monoclinic Mg$_{2}$Pt$_{2}$In in C2/c
functional: r2SCAN
unscreened plasma energy of free electrons: 4.29 eV
least unscreened plasma energy over polarisations: 3.55 eV
lowest plasmon: 12.01 eV
plasmonic quality −ε1/ε2 at 633 nm: 0.22
sunlight absorbed by an opaque piece: 38 %
daylight through a 10 nm film: 31 %

orthorhombic TaTiW$_{2}$ in Pmmm, m/n superlattice, m = 3, n = 3
functional: r2SCAN
reflectance at 589 nm: 43.62 %
refractive index at 589 nm: 2.753
extinction coefficient at 589 nm: 2.334
refractive index at 193 nm: 1.271
extinction coefficient at 193 nm: 3.128

monoclinic C$_{10}$H$_{6}$Cl$_{4}$O$_{2}$P$_{2}$ in P2$_{1}$
functional: r2SCAN+rVV10
mean Bader charge (C): -0.15 e
mean Bader charge (H): 0.10 e
mean Bader charge (P): 3.14 e
mean Bader charge (O): -1.47 e
mean Bader charge (Cl): -0.61 e

triclinic ordered Sr$_{3}$Al$_{2}$As$_{2.5}$P$_{1.5}$ in P1
functional: MACE-MPA-0 (machine-learned potential)
volume: 26.4 Å³/atom